DFT results

With PBEsol+DMFT, we obtain for Fe2LiB2 [I4/mmm, no. 139] (fixed MgFe2B2 cell) an electronic heat capacity coefficient γ of 29.440 mJ/(mol K²).
With PBEsol+DMFT, we obtain for GaPtMo [Cmmm, no. 65] (+1% [100] uniaxial strain) an electronic heat capacity coefficient γ of 4.356 mJ/(mol K²).
With PBEsol+DMFT, we obtain for AuPtRh2Mg4 [R-3m, no. 166] (-1% (0001) biaxial strain) an electronic heat capacity coefficient γ of 2.864 mJ/(mol K²).
Calculations on AlNb [I41/amd, no. 141] with PBEsol+DMFT yield an electronic heat capacity coefficient γ of 2.030 mJ/(mol K²).